According to r²SCAN, diffusion of the Ag_Ni-v_Ni complex in nickel monosilicide (NiSi) (space group Pnma, #62) (orthorhombic) has a migration barrier (in all three dimensions) of 2.62 eV and a top of the highest hop in which the guest moves of 1.23 eV. At the r²SCAN+rVV10 level, a (110)-oriented surface of stannous metaphosphate (SnP₂O₆) (space group P2₁/c, #14) (O termination above O, P, 3 O, PO, SnO, PO and P, from the bulk band edges) shows a surface ionization energy of 7.63 eV. According to PBE0, Sc on Hf's site next to Y on Zr's site in HfZrO4 (space group Pc) (an ordered alloy) has a transition level above valence band (0/-2) of 1.44 eV. At the r²SCAN+rVV10 level, a HgCdTe₂(100) [zincblende (110)]/SiGe(110) stack shows a work of separation of 1.23 J/m², a shortest distance across of 2.43 Å and an interface dipole of -0.496 eV. At the r²SCAN+rVV10 level, K₃LiZr₂Te₆ (space group C2/m, #12) shows an energy above hull of 0.0 meV/atom, a cohesive energy of 3.81 eV/atom, a density of 4.61 g/cm³ and a formation energy with spin-orbit coupling of -1.190 eV/atom. At the r²SCAN level, CoPtCu (space group P4/nmm, #129) shows an electrons per atom (filled shells, Co 3d) of 7.7, a band centre from the Fermi level (filled shells, Co 3d) of -2.86 eV, an electrons per atom (filled shells, Pt 5d) of 9.1, a band centre from the Fermi level (filled shells, Pt 5d) of -3.63 eV, an electrons per atom (filled shells, Cu 3d) of 9.8 and a band centre from the Fermi level (filled shells, Cu 3d) of -2.68 eV. At the r²SCAN level, Tl₂TcF₆ (space group P-3m1, #164) shows an electron density of states mass of 20 m_e, an effective density of conduction states at 300 K of 2.2e+21 per cm³, a distance to the next conduction band of its spin of 0.00 eV, a hole mass of 14 m_e, a hole density of states mass of 19 m_e and an effective density of valence states at 300 K of 2.1e+21 per cm³. At the PBE0 level, the complex formed by sulfur replacing nitrogen and a missing boron atom in zinc-blende boron nitride shows a transition level above valence band (-1/-2) of 3.70 eV. At the r²SCAN+rVV10 level, Rb₃ZnBr₆ (space group Cmc2₁, #36) shows a plasma frequency of 2.03 eV, a rms Fermi velocity of 10.5 ×10⁵ m/s, a resistivity times mean free path of 125 ×10⁻¹⁶ Ω m², a lowest plasma frequency of 0.00 eV, a highest plasma frequency of 3.52 eV and a resistivity times mean free path along best axis of 41.6 ×10⁻¹⁶ Ω m². At the r²SCAN level, HgCdC₄N₄S₄ (space group I-4, #82) (uniaxially strained by +3% along [100], zero transverse strain) shows a lowest optical phonon at the zone centre (negative if imaginary) of 28.76 cm⁻¹, a mean electronic relative permittivity of 3.352 and a long-wavelength refractive index (mean over directions) of 1.831. Measurements on unstrained HgCdC4N4S4 (I-4) find a refractive index of 1.728 (at 1060 nm, along c, 300 K). At the r²SCAN + spin-orbit coupling level, cubic Laves phase ThRu₂ shows an orbital moments (spins along [1 −1 −1], Th) of -0.003 μB. According to r²SCAN, Pb₂LuAl₃O₈ (space group Pn-3m, #224) has an energy above hull of 54 meV/atom, a cohesive energy of 5.89 eV/atom, a density of 6.38 g/cm³ and a formation energy with spin-orbit coupling of -2.742 eV/atom.